## tetragonal N2 Sc1 Y1 (P4/mmm)
PBEsol results
volume of the conventional unit cell (4 atoms): 51.13 Å³

## orthorhombic Ga1 Pd4 Sn1 (Pmn2_1)
r2SCAN results
volume of the conventional unit cell: 189.0 Å³
number of atoms in the cell: 12

## rhombohedral Ir3 Sc2 Si1 (R-3m)
r2SCAN results
cell volume V (hexagonal axes, 18 atoms): 286.4 Å³

## Ba2LuInO5 (Cm)
HSE06 results
cell volume V: 315.8 Å³
number of formula units Z: 2

## BaPtIrGe2 (I-4m2)
HSE03+SOC results
unit-cell volume: 217.6 Å³
number of formula units Z: 2

## rhombohedral Ir1 Ni1 Sr1 Zn1 (R3m)
MACE-MPA-0 (machine-learned potential) results
conventional cell volume (hexagonal axes): 250.6 Å³
number of atoms in the cell: 12

## hexagonal As1 Bi1 Li6 (P-6m2)
r2SCAN results
unit cell volume (Z = 1): 149.6 Å³

## B2 LuZn (Pm-3m)
HSE06 results
conventional cell volume: 43.22 Å³
number of atoms in the cell: 2
volume per atom: 21.61 Å³

## tetragonal Nb1 Ni8 (I4/mmm)
r2SCAN results
cell volume V (18 atoms): 201.0 Å³

## cubic C1 Li1 Sc1 (F-43m)
r2SCAN results
cell volume (Z = 4): 149.5 Å³

## monoclinic Hg1 Li2 Se3 Si1 Te1 (Cc)
r2SCAN results
unit cell volume (Z = 4): 835.4 Å³

## hexagonal Co4 In1 Tl1 (P-6m2)
CHGNet 0.3.0 (machine-learned potential) results
volume of the conventional unit cell: 87.89 Å³
number of atoms in the cell: 6
volume per atom: 14.65 Å³